Na2Fe2GeO6 (P43) by r2SCAN+U → energy above the convex hull of competing phases 57 meV/atom
low quartz (silica), Al incorporated on the Si sublattice neighboring the K interstitial (Al_{Si}–K_{i}) by HSE06 (remark: the host may rearrange around Al_Si–K_i(-2); some electrons of Al_Si–K_i(-2) may be the host's own; shallow levels aren't counted) → min. stable charge state -2 e
SrLa8Co2 intermetallic (C2/m) by r2SCAN → unscreened plasma energy of the conduction electrons 1.99 eV, minimum unscreened ħω_p over polarizations 1.76 eV, energy of the lowest plasmon mode 10.40 eV, localised surface plasmon Q factor (−ε1/ε2) for 633 nm light 0.22, percentage of solar radiation absorbed by an opaque slab 38 %, daylight transmittance of a 10 nm film 22 %
NbCo6Al5 intermetallic (Cmmm), neutral vacant Co site (VCo) (next to 7 Al, 6 Co and 1 Nb), 36-atom cell by r2SCAN → DOS within ~0.4 eV of EF 0.404 states/eV per atom, spin polarization near the Fermi level 33.01 %, net spin magnetic moment per cell 7 Bohr magnetons, largest on-site spin moment 0.790 Bohr magnetons